First-principles data

Within r²SCAN+U, Ni3PaO6 in R3 is found to have a unit cell volume (hexagonal axes, 30 atoms) of 329.7 Å³. hexagonal GdCuIn in P-62m was studied in MACE-MPA-0 (machine-learned potential), where its volume of the conventional unit cell (Z = 3) equals 197.7 Å³.